[r2SCAN+rVV10] β-Cu₂HgI₄: volume of the conventional unit cell = 449.7 Å³, number of formula units Z = 2, volume per atom = 32.12 Å³
[GAM] tetragonal Zr₂Nb₂Ta₄Si₃Ge (space group I4mm): volume of the conventional unit cell = 408.4 Å³, number of formula units Z = 2, volume per atom = 17.02 Å³
[r2SCAN+rVV10] monoclinic SnCl₂ (space group C2/m): volume of the conventional unit cell = 486.6 Å³, number of formula units Z = 6
[GGA-PBEsol] tetragonal TiV₂ (space group I4/mmm): volume of the conventional unit cell (Z = 2) = 85.02 Å³
[r²SCAN] hexagonal SrCuSi (space group P6₃/mmc): volume of the conventional unit cell = 135.2 Å³, number of formula units Z = 2
[MACE-MPA-0 (machine-learned potential)] rhombohedral FeGaO₃ (space group R32): volume of the conventional unit cell (hexagonal axes, 30 atoms) = 310.2 Å³
[MACE-MPA-0 (machine-learned potential)] orthorhombic Ga₂Al₂PAs₃ (space group Pmm2): volume of the conventional unit cell = 182.4 Å³, number of atoms in the cell = 8
[PET-MAD-S 1.6 (machine-learned potential)] rhombohedral In₂CS (space group R3̄m): volume of the conventional unit cell (hexagonal axes, 12 atoms) = 201.7 Å³, volume per atom = 16.81 Å³
[GGA-PBEsol] monoclinic Mg₂Si₂P₃As (space group C2): volume of the conventional unit cell = 341.0 Å³, number of formula units Z = 2
[AM05] ZrGe (space group Fm-3m): volume of the conventional unit cell = 159.5 Å³, number of atoms in the cell = 8
[PET-OMat-S (machine-learned potential)] trigonal Y₂Pt₃RhAl₂ (space group P3m1): volume of the conventional unit cell = 150.1 Å³, number of formula units Z = 1, volume per atom = 18.76 Å³
[BLYP] rhombohedral Mo₂P₂O (space group R3̄m): volume of the conventional unit cell (hexagonal axes, Z = 3) = 290.3 Å³